Calculated properties

When BaGeO3 [P212121] is calculated with r²SCAN, the C$_{44}$ is 17.9 GPa, the C$_{55}$ is 23.7 GPa and the C$_{66}$ is 41.9 GPa.